Crystal; Symmetry; Functional; Result
CdIn2S4 (cadmium indium sulfide); #40; PET-OMat-S (machine-learned potential); "cell volume 760.4 Å³; number of formula units Z 4"
CuGeO3 (copper germanate); #148; r²SCAN+U; "conventional cell volume (hexagonal axes, 90 atoms) 1539 Å³; volume per atom 17.10 Å³"
TaWRuC; P-6m2; r2SCAN; unit-cell volume (Z = 2) 106.4 Å³
CdMg; #166; r2SCAN; "unit cell volume (hexagonal axes) 130.3 Å³; number of atoms in the cell 6; volume per atom 21.71 Å³"